At the DFT-r2SCAN level, orthorhombic AlK3P2 (space group Ibam, no. 72) (+0.8% biaxial strain in the (001) plane) shows a theoretical smallest direct gap of 1.208 eV.
According to DFT-HSE06, rhombohedral CsHS (space group R3m, no. 160) has a theoretical smallest direct gap of 4.234 eV.